Computed values

compound; symmetry; functional; result
CuLa2RbS6; Imm2; r2SCAN+rVV10; "cell volume V (Z = 2) 502.0 Å³; volume per atom 25.10 Å³"
SnIn2S; I-42d; r2SCAN+D3(BJ)-ATM; "cell volume V 490.3 Å³; number of formula units Z 4"